Calculated properties

compound	symmetry	method	computed smallest direct band-gap energy Eg,dir [eV]	computed Eg^SOC [eV]
Tl3PaV2S6	C2/m, No. 12	HSE	1.16	1.01
C9H6BrNO2	P21/c, No. 14	HSE	3.88	3.87